Simulation summary

* InWRh2 in P4/mmm, tetragonal: r²SCAN nearest neighbours (Rh–W) 2.70 Å, nearest neighbours (Rh–In) 2.84 Å
* Ta3NdO9 in P21/m, monoclinic: r²SCAN nearest neighbours (Ta–O) 1.84 Å, nearest neighbours (Nd–O) 2.44 Å
* ScPd3Ga2 in P-3m1: r²SCAN nearest neighbours (Pd–Ga) 2.49 Å, nearest neighbours (Sc–Pd) 2.73 Å
* Mo2NpO6 in P42/mnm, tetragonal: r2SCAN+U nearest neighbours (Mo–O) 2.05 Å, nearest neighbours (Np–O) 2.17 Å
* PuAg2Cl6 in P21/c, monoclinic: r2SCAN+rVV10 nearest neighbours (Pu–Cl) 2.62 Å, nearest neighbours (Ag–Cl) 2.68 Å
* HgKAsCl6 in P312, trigonal: r2SCAN+rVV10 nearest neighbours (As–Cl) 2.51 Å, nearest neighbours (Hg–Cl) 2.67 Å, nearest neighbours (K–Cl) 3.08 Å
* RhGe4 in P3121, trigonal: r²SCAN nearest neighbours (Rh–Ge) 2.52 Å, nearest neighbours (Ge–Ge) 2.57 Å
* Pt6Mn2B in Fm-3m, cubic: r²SCAN nearest neighbours (Pt–B) 2.08 Å, nearest neighbours (Mn–Pt) 2.85 Å
* hexagonal calcium hydride: r²SCAN nearest neighbours (Ca–H) 2.19 Å
* aluminum thiophosphate (AlPS4) in P222, orthorhombic: r2SCAN+rVV10 nearest neighbours (P–S) 2.06 Å, nearest neighbours (Al–S) 2.25 Å
* ZnAg in Cmmm, orthorhombic: r²SCAN nearest neighbours (Zn–Zn) 2.67 Å, nearest neighbours (Ag–Zn) 2.73 Å
* TaCu3Te3S in R3m, rhombohedral: r2SCAN+rVV10 nearest neighbours (Ta–S) 2.31 Å, nearest neighbours (Cu–S) 2.33 Å, nearest neighbours (Cu–Te) 2.59 Å